BaAu2O4 in #88, at a temperature of 600 K; r²SCAN; κL along a in a single 100 nm grain 3.6 W/m·K; κL ∥ b (within one 100 nm grain) 3.6 W/m·K; single-grain lattice thermal conductivity κl (c axis, 100 nm grain) 4.3 W/m·K
Sr3PbF8 in #139; r²SCAN; one-dimensional r.m.s. amplitude of vibration of strontium atoms at 298 K 0.085 Å; one-dimensional r.m.s. amplitude of vibration of lead atoms at 298 K 0.090 Å; one-dimensional r.m.s. amplitude of vibration of fluorine atoms at 298 K 0.107 Å
CaLaAgSe2S in #63; r²SCAN; theoretical direct gap Eg^dir 1.80 eV
BaCu3Ti4O12 in #204; r²SCAN; K/μ 1.84; longitudinal wave velocity 8.20 km/s; shear wave velocity 4.60 km/s; mean sound speed 5.12 km/s; ΘD 697 K; κL,min 2.0 W/m·K
Na2LiMnF6 in #14; r2SCAN+U; magnetization M 0.40 μ_B/atom
LaCu2InO4 in #164; r²SCAN; number of 5s electrons per indium atom in filled states 0.6; indium 5s band centre (filled states only, valence band top at zero) -5.86 eV; number of 5p electrons per indium atom in filled states 0.8; indium 5p band centre (filled states only, valence band top at zero) -3.97 eV; number of 2p electrons per oxygen atom in filled states 4.9; oxygen 2p band centre (filled states only, valence band top at zero) -3.59 eV
EuMgPd in #62; r²SCAN; single-crystal elastic constant C44 31.4 GPa; single-crystal elastic constant C55 21.9 GPa; single-crystal elastic constant C66 27.3 GPa
lanthanum zirconate (La2Zr2O7) in #227, Al incorporated on the Zr sublattice; r2SCAN with HSE06 band edges; ε(+3/+2) − Ev 1.01 eV; Ec − ε(+3/+2) 4.59 eV
sulfur (S) in #154, +1.5% uniaxial deformation along [0001]; HSE06+D3; unit-cell edge length a 8.004 Å; cell parameter along the c axis 4.391 Å; crystal density 1.967 g/cm³; mean nearest-neighbour distance 2.048 Å; minimum first-shell coordination distance d_min of S 2.047 Å; longest S bond length in the first coordination shell 2.051 Å; vs expt.: unstrained S (octahedral (orthorhombic), Fddd): density = 2.07 g/cm³ (273 K)
GeSb2 in #164; G0W0@r2SCAN; G0W0 electron lifetime at 2 eV 11.3 fs; G0W0 electron inelastic mean free path at 2 eV 17.2 nm; G0W0 electron inelastic mean free path at 5 eV 3.7 nm; τh at 2 eV (G₀W₀) 9.6 fs; hole IMFP at 2 eV (G0W0) 11.3 nm
PbSi7 in #8; r²SCAN; lowest zone-center optical phonon frequency (negative if imaginary) 55.89 cm⁻¹
NiTi(PO4)2 in #11; r2SCAN+U; magnetization M 0.00 μ_B/atom
GdCrOSe2 in C2/m; r²SCAN; K/μ 1.82; longitudinal wave velocity 4.94 km/s; shear wave velocity 2.78 km/s; mean sound speed 3.10 km/s; ΘD 352 K; κL,min 0.85 W/m·K
Ag3Bi3GeS8 in #166; r2SCAN shifted to the HSE06 gap; theoretical absorption edge offset above Eg 0.67 eV; direct optical absorption onset E_onset at 10 μm⁻¹ 2.45 eV; absorption coefficient at 589 nm from direct transitions 5.8 per μm; ideal solar cell efficiency for a 0.5 μm thick absorber with direct absorption only 14.9 %
La2FeCo in #160; r2SCAN+rVV10; bulk modulus B 34 GPa
HfTiSnC in #187; r²SCAN; number of 5d electrons per hafnium atom in filled states 3.1; number of 3d electrons per titanium atom in filled states 2.8; occupied Ti 3d band centre relative to EF -2.57 eV; number of 5s electrons per tin atom in filled states 1.4; occupied Sn 5s band centre relative to EF -7.84 eV; number of 5p electrons per tin atom in filled states 2.8